{"formula": "AsK2LiO4", "sg": "C2/m, No. 12", "xc": "r2SCAN shifted to the HSE06 gap", "lowest photon energy with direct absorption coefficient α_dir ≥ 1 μm⁻¹ [eV]": 6.60, "computed offset of the absorption onset above the band gap [eV]": 0.66, "lowest photon energy with direct absorption coefficient α_dir ≥ 10 μm⁻¹ [eV]": 6.96, "linear absorption coefficient (direct transitions, 589 nm) [per μm]": 0.00, "photovoltaic efficiency limit of a 0.5 μm film from direct optical transitions [%]": 0.0}